DFT results

formula  space group  theory  remark  magnetic moment [μB per formula unit]
LiBiS2  R-3m  PBE  -  0.00
MgGa2SnN4  I-42m  r²SCAN+rVV10  -  0.00
NaAuGa2Te4  P1  r²SCAN+rVV10  -  0.00
FeIr6Cu  P4/mmm  rVV10  another spin order may be lower  3.00
La4Ga3FeO12  P-1  r2SCAN  other calculations of this phase find no net moment  5.0
Cu2In3Ga  P-4m2  PBEsol  -  0.00
Ti2Ta3C3Sn2  P3m1  PBE  another spin order may be lower  0.86
SrMg2Al2  I4/mmm  PBEsol  -  0.00